{"formula": "TiGeO₄", "sg": "P4̄2₁m", "case": "(201)-oriented surface", "xc": "r²SCAN+rVV10", "surface energy [J/m2]": 1.33}
{"formula": "CsHgGa₂Br₈", "sg": "R3̄", "xc": "r²SCAN+rVV10", "magnitude of the Hg spin magnetic moment with spin-orbit coupling [Bohr magnetons]": 0.39}
{"formula": "Rh₂PdSn₄", "sg": "R3̄m", "xc": "r2SCAN meta-GGA", "remark": "metallic, and in good metals electrons carry most of the heat", "bulk/shear modulus ratio": 2.98, "longitudinal sound velocity vL [km s⁻¹]": 4.39, "shear-wave speed cs [km s⁻¹]": 2.12, "average speed of sound [km s⁻¹]": 2.38, "θD [K]": 259, "minimum lattice thermal conductivity [W m⁻¹ K⁻¹]": 0.64}
{"formula": "C₁₆H₁₆CdO₁₀S", "sg": "C2", "case": "electron transport", "xc": "HSE06 with spin–orbit coupling", "remark": "The electrons are so heavy that they may hop rather than move in bands, which the calculation assumes", "thermoelectric power at 600 K and a carrier density of 1e+18 cm⁻³ [uV/K]": -738, "thermoelectric power at 600 K and a carrier density of 1e+19 cm⁻³ [uV/K]": -539, "thermoelectric power at 600 K and a carrier density of 1e+20 cm⁻³ [uV/K]": -339, "thermoelectric power at 600 K and a carrier density of 1e+21 cm⁻³ [uV/K]": -125}
{"formula": "Fe3Pd", "sg": "P4/mmm", "xc": "r2SCAN meta-GGA", "absorption cross section per unit volume of a small sphere in water from 400 to 700 nm [μm²/μm³]": 16, "absorption cross section per unit volume of a small sphere in water from 700 to 1350 nm [μm²/μm³]": 4.9}
{"formula": "ThIr", "sg": "Cmcm", "xc": "r2SCAN meta-GGA", "ρλ product along the least favorable axis [×10⁻¹⁶ Ω m²]": 14.3}
{"formula": "MgRhIrGa", "sg": "F-43m", "xc": "r2SCAN meta-GGA", "elastic constant C11 [GPa]": 310, "elastic constant C12 [GPa]": 133, "elastic constant C44 [GPa]": 110}
{"formula": "R3m BaTiO₃(112̄0) deposited on P2₁3 OsSi(110)", "xc": "r²SCAN+rVV10", "separation work [J/m2]": 1.77, "minimum interfacial distance [Å]": 1.65, "interface dipole (ID) [eV]": -1.62}